When LaRh2SnAs [P4/nmm, #129] is calculated with r2SCAN meta-GGA, the DOS at the Fermi level (SOC included) is 0.41 per eV per atom.

When Ra2LuPoO6 [Fm-3m] is calculated with r2SCAN meta-GGA, the interband ε2 averaged over 800–2500 nm is 0.01.

We ran r2SCAN+rVV10 on the copper tantalum telluride (110)/copper gallium sulfide (101) interface and found that its W_sep is 0.652 J m⁻², its minimum distance across the interface d_min is 2.16 Å and its interface dipole Δ is -0.997 eV.

When GdBi3O4Br4 [P4mm, #99] is calculated with r2SCAN+rVV10, the Néel temperature is 1.7 K, the magnetic transition temperature (MFA) is 4.5 K, the paramagnetic Curie temperature θp is -5.7 K, the spin-wave bandwidth is 0.33 meV and the maximum magnon velocity is 0.14 km/s.

When ordered Sn0.25Si0.75O2 [C2, #5] (biaxial ε∥ = +4.5%, (001) plane) is calculated with MACE-MPA-0+D3(BJ) (machine-learned potential), the mean atomic volume is 17 A^3/atom.

When SrPo(BO3)2 [R-3, #148] is calculated with HSE06 hybrid DFT, the calculated smallest valence-to-conduction band separation at the same k-point is 4.90 eV, the calculated fundamental gap including spin–orbit effects is 3.85 eV and the calculated spin-orbit-corrected direct band-gap energy is 3.87 eV.

We ran r2SCAN meta-GGA on Au6ZnSb [P4/mmm] and found that its antimony 5p occupation number per atom is 3.6 and its mean energy of the filled antimony 5p states measured from the Fermi level is -3.89 eV.

When H8NC3Cl [P2_1/c, #14] (uniaxially strained by +2.4% along [010]) is calculated with r2SCAN meta-GGA, the direction-averaged hole mass mh (harmonic mean) is 3.249 m₀.

When Ta2PtSe4S2 [C2/m, #12] is calculated with r2SCAN+rVV10, the DOS at the Fermi level (SOC included) is 0.15 per eV per atom.

When a P-on-S substitution (next to 2 In and 1 Sc) in ScInS3 [Cc, #9] (substituted fraction x = 1/18) is calculated with SevenNet-l3i5+D3(BJ) (machine-learned potential), the energy of substitution is 2.1 eV.

We ran r2SCAN meta-GGA on BeAl2O4 [Pnma, #62] (remark: without LO-TO splitting) and found that its maximum zone-center phonon frequency (no LO-TO splitting) is 974 cm⁻¹.

We ran HSE03+SOC on the (110) TaNiAl2 surface [P4/mmm, #123] (film thickness 4.0 Å) and found that its calculated bandgap is 0.0 eV.